Simulation summary

Crystal & Symmetry & Method & Free-carrier plasma frequency [eV] & rms band velocity at the Fermi level [×10⁵ m/s] & Product of resistivity and mean free path [×10⁻¹⁶ Ω m²] & Minimum unscreened plasma frequency [eV] & Maximum plasma frequency [eV] & Product of bulk resistivity and mean free path (ρ$_{0λ}$) along the optimal axis [×10⁻¹⁶ Ω m²] \\
\hline
In$_{6}$PdSr & P4/mmm & DFT-r2SCAN & 5.45 & 9.89 & 17.0 & 4.21 & 5.97 & 14.2 \\
In$_{3}$Pt$_{2}$Sr$_{2}$ & C2/m & DFT-r2SCAN & 3.95 & 6.12 & 21.1 & 2.98 & 4.75 & 16.2 \\
Sc2C & R-3m & DFT-r2SCAN & 2.27 & 2.50 & 25.2 & 1.01 & 2.68 & 18.1 \\
As$_{2}$MnNiZr$_{4}$ & Pm & DFT-r2SCAN & 2.26 & 2.68 & 28.4 & 1.20 & 2.99 & 17.1 \\
Sr2CaPd2 & P4/mbm & DFT-r2SCAN & 1.57 & 3.50 & 73.2 & 1.50 & 1.61 & 72.9 \\
Al$_{2}$Au$_{8}$La & P$\bar{1}$ & DFT-r2SCAN & 4.07 & 6.14 & 19.8 & 3.93 & 4.21 & 17.9 \\
GaMg$_{3}$Pt$_{4}$ & I4/mmm & DFT-r2SCAN & 6.59 & 11.8 & 13.8 & 5.96 & 7.70 & 10.0 \\
Au$_{4}$Ba$_{5}$Zn & P4/mmm & DFT-r2SCAN & 4.04 & 4.90 & 16.1 & 4.02 & 4.09 & 15.1 \\